First-principles data

* Rh₅AgIn₄ (No. 83): r²SCAN volume of the conventional unit cell (10 atoms) 162.8 Å³
* BaSrZnP₂ (No. 36): PET-OMat-S (machine-learned potential) volume of the conventional unit cell (20 atoms) 549.3 Å³